## Bi₅SbSe₂Te₇ (space group Cm), two-dimensional crystal, 2-layer slab
rVV10 results
cleavage energy Ecl: 0.42 J/m^2